## silver(001) deposited on fluorite-structured strontium fluoride (111)
r2SCAN+rVV10 with HSE06 band edges results
n-SBH: 3.45 eV

## ScZnTlCl6 (space group P-31c)
r2SCAN+rVV10 results
average Bader volume per Tl atom: 32.8 Å³
average Bader volume per Zn atom: 10.3 Å³
average Bader volume per Sc atom: 9.6 Å³
average Bader volume per Cl atom: 31.1 Å³

## C6H6IAs (space group P21/m)
rVV10 results
remark: without LO-TO splitting
highest-frequency Γ mode without LO–TO splitting: 3074 cm⁻¹

## ferroelectric Al2BaO4, Mg_Al defect, 2b site (1/3, 2/3, 0.8)
r2SCAN with HSE06 band edges results
zero-phonon line for electron capture in charge state 0: 4.21 eV
dFC (electron capture, initial charge state 0): 1.37 eV
average phonon energy for electron capture in charge state 0: 58 meV
lower-bound estimate of the Huang–Rhys parameter S for electron trapping in charge state 0: 23.7
classical energy barrier to non-radiative electron capture by the defect in charge state 0: 1.48 eV
peak emission energy Eem for electron capture at charge 0 (if radiative): 2.84 eV

## TlSb3N36 (space group P1)
r2SCAN+rVV10 results
ρ_calc: 3.27 g/cm^3

## Si3Ge channel with an amorphous Ti0.9Si0.1O2 dielectric
dielectric-dependent PBE0 results
remark: a learned potential made the glass; this method failed its lab check
calculated band-gap energy of the gate insulator: 5.001 eV

## Sn3As2Se6(0001) slab (space group P-3), outermost layer a half-occupied layer of Sn, subsurface As
r2SCAN+rVV10 results
shift of the outer Sn atoms toward the vacuum, relative to the slab midplane: -0.20 Å

## Mg4KP3 (space group R-3m)
mTASK results
conduction-band effective mass: 0.40 m0

## Al5AuPtSr (space group Imm2)
r2SCAN results
electric field gradient Vzz at Sr: 7.54 ×10²¹ V/m²
asymmetry parameter of the electric field gradient at Sr: 0.15
absolute value of eQV_zz/h at the strontium nucleus: 55.6 MHz
frequency of the uppermost Sr NQR line: 9.25 MHz

## AlFe8 (space group I4/mmm), neutral O_i defect, 27-atom supercell
r2SCAN results
electronic DOS in a window of about ±0.4 eV centered on the Fermi energy: 0.634 states/eV per atom
spin polarization near EF: -46.73 %
total magnetization of the cell: 61.23 μ_B
largest local spin magnetic moment μ_spin: 2.795 μ_B

## In2Ba3O6 (space group I4/mmm), uniaxial strain ε = -1% along [110]
r2SCAN results
min. optical phonon freq. at Γ (imag. as negative): 59.12 cm⁻¹
ε∞ (isotropic average): 4.220
n_avg (long-wavelength limit, mean over directions): 2.054

## Cu2HgSnSTe2Se (space group Cm)
r2SCAN+rVV10 results
average volume per atom: 26.1 Å3/atom

## CrTa (space group P63/mmc)
r2SCAN results
plasma energy: 2.41 eV
rms Fermi velocity ⟨v_F²⟩^(1/2): 2.37 ×10⁵ m/s
λ × ρ0: 21.5 ×10⁻¹⁶ Ω m²
lowest plasma frequency ωp: 2.32 eV
largest intraband plasma frequency: 2.46 eV
best-axis ρλ: 21.5 ×10⁻¹⁶ Ω m²

## AgIr (space group P-3m1)
r2SCAN results
net magnetization: 0.00 μB/atom

## CrGaMgO4 (space group P4122)
r2SCAN+U results
heat of formation: -2.56 eV atom⁻¹

## Sm2O2Se (space group P-3m1), positive charge carriers (holes)
HSE06 results
peak thermoelectric power factor per relaxation time at 300 K: 13 ×10¹⁰ W/(m K² s)
peak thermoelectric power factor per relaxation time at 600 K: 30 ×10¹⁰ W/(m K² s)
peak thermoelectric power factor per relaxation time at 900 K: 45 ×10¹⁰ W/(m K² s)